| compound | symmetry | functional | refractive index in the long-wavelength limit | optical dielectric constant | optical constant n at 589 nm | optical birefringence (λ → ∞) | birefringence at 589 nm | Abbe number (νd) |
|---|---|---|---|---|---|---|---|---|
| F6 Fe1 Ge1 | P-1 | r2SCAN+U shifted to the HSE06 gap | 1.48 | 2.20 | 1.49 | 0.006 | 0.006 | 71 |